Simulation summary

MACE-MPA-0 (machine-learned potential) predicts that CoCu2Ag2 (P3m1) (at 16 GPa) (remark: without LO-TO splitting) has a highest zone-center phonon frequency of 280 cm-1.
SevenNet-0 (machine-learned potential) predicts that I$_2$OPb$_3$Se (Cm, No. 8) has a volume of 35 Å³/atom.
HSE06+D3(BJ) gives Al$_3$Ga$_5$S$_4$Se$_4$ (P3m1, No. 156) a calculated widest gap near the Fermi level of 1.658 eV and a calculated gap between filled and empty levels of 1.658 eV.
r²SCAN gives RbCuZnS2 (Cmme) a volume of 23 Å³/atom.
r²SCAN gives lutetium hafnium oxide (Lu$_4$Hf$_3$O$_{12}$) (P-1, No. 2) a shear modulus of 83 GPa and a Young's modulus of 217 GPa.
r2SCAN+rVV10 gives InSTe (P2$_1$/c, No. 14) (remark: has imaginary modes; without LO-TO splitting) a highest zone-center phonon frequency of 322 cm-1.
r²SCAN gives the Y-Mg-Au compound YMgAu$_4$ (C2/m, No. 12) an absorption of a small sphere in water (400 to 700 nm) of 24 μm²/μm³ and an absorption of a small sphere in water (700 to 1350 nm) of 6.3 μm²/μm³.
r²SCAN predicts that gadolinium rhodium silicide (GdRhSi) (Pnma, No. 62) has a field gradient Vzz (Gd) of 6.98 ×10²¹ V/m², a field gradient's asymmetry (Gd) of 0.30, a quadrupole coupling size (Gd) of 214 MHz, a highest NQR line (Gd) of 109 MHz, a field gradient Vzz (Rh) of 4.34 ×10²¹ V/m² and a field gradient's asymmetry (Rh) of 0.37.
HSE06 predicts that the Cd self-interstitial in brannerite-type CdO$_6$V$_2$ has a transition level above valence band (+2/+1) of 2.15 eV, a transition level below conduction band (+2/+1) of 1.53 eV, a transition level above valence band (+1/0) of 2.56 eV, a transition level below conduction band (+1/0) of 1.12 eV, a transition level above valence band (0/-1) of 3.19 eV and a transition level below conduction band (0/-1) of 0.50 eV.
r2SCAN+rVV10 predicts that Cl$_8$H$_2$HfTl (C2/m, No. 12) has a volume of 25 Å³/atom.
r²SCAN predicts that the Th-Cd-Sn compound Th$_2$Cd$_3$Sn$_3$ (Pmmm, No. 47) has a calculated band gap of 0.0 eV.
PBEsol gives GeO$_4$Zr (I4$_1$/amd, No. 141) a mean electron effective mass of 0.57 m_e.